formula, symmetry, functional, intrinsic thermopower at room temperature with a scattering rate proportional to the density of states [uV/K], intrinsic thermopower at 600 K with a scattering rate proportional to the density of states [uV/K], intrinsic thermopower at 900 K with a scattering rate proportional to the density of states [uV/K]
orthorhombic GeTe (germanium telluride), Pnma, HSE06 + spin-orbit coupling, 114, -15, -61